## BaC3Pt (space group P6/mmm, No. 191)
DFT-PBEsol results
square-wire resistivity ρ (w = 8 nm, T = 300 K): 16.2 μΩ·cm

## NNiSr (space group P4/mmm, No. 123)
DFT-PBEsol results
square-wire resistivity ρ (w = 8 nm, T = 300 K): 3.3 μΩ·cm
electron–phonon resistivity ρe-ph at room temperature times mass density: 19.4 μΩ cm g/cm³

## CoGeHSc (space group P4/nmm, No. 129)
DFT-PBEsol results
square-wire resistivity ρ (w = 8 nm, T = 300 K): 39.5 μΩ·cm

## Ag5Pd4Pr (space group P4/mmm, No. 123)
DFT-PBEsol results
square-wire resistivity ρ (w = 8 nm, T = 300 K): 19.5 μΩ·cm

## NaMgPd2 (space group P4/mmm)
DFT-PBEsol results
square-wire resistivity ρ (w = 8 nm, T = 300 K): 16.6 μΩ·cm

## BMg (space group P63/mmc, No. 194)
DFT-PBEsol results
square-wire resistivity ρ (w = 8 nm, T = 300 K): 19.1 μΩ·cm